Formula & Space group & Functional & Result \\
\hline
V12Ge3As & Pmmm & r2SCAN & resistivity × MFP, worst axis 12.1 ×10⁻¹⁶ Ω m² \\
Zr$_2$CoAl$_3$ & R$\bar{3}$m & r2SCAN & resistivity × MFP, worst axis 27.9 ×10⁻¹⁶ Ω m² \\
Hf$_6$CO & P$\bar{3}$1c & r2SCAN & resistivity × MFP, worst axis 67.4 ×10⁻¹⁶ Ω m² \\
La$_3$Cu$_2$Zn$_3$ & Cmcm & r2SCAN & resistivity × MFP, worst axis 29.1 ×10⁻¹⁶ Ω m² \\
SrCa2P & R-3m & r2SCAN+rVV10 & resistivity × MFP, worst axis 78.5 ×10⁻¹⁶ Ω m²; charge-current spin polarization P$_j$ -13 % \\
Y$_2$RuGeSi & C2/m & r2SCAN & resistivity × MFP, worst axis 53.1 ×10⁻¹⁶ Ω m²; charge-current spin polarization P$_j$ 26 % \\
TlBa5I5 & C2/m & r2SCAN+rVV10 & resistivity × MFP, worst axis 320 ×10⁻¹⁶ Ω m² \\
AgAu$_5$Sn & C2/c & r2SCAN & resistivity × MFP, worst axis 19.1 ×10⁻¹⁶ Ω m² \\
LaAlGe & I41md & r2SCAN & resistivity × MFP, worst axis 153 ×10⁻¹⁶ Ω m² \\
Sc$_3$Au$_2$In & P4/mmm & r2SCAN & resistivity × MFP, worst axis 13.7 ×10⁻¹⁶ Ω m² \\
CrFe$_8$ & I4/mmm & r2SCAN & resistivity × MFP, worst axis 13.9 ×10⁻¹⁶ Ω m²; charge-current spin polarization P$_j$ 42 % \\
La$_6$PtSb$_2$ & P$\bar{6}$2m & r2SCAN+rVV10 & resistivity × MFP, worst axis 55.0 ×10⁻¹⁶ Ω m²; charge-current spin polarization P$_j$ -1 % \\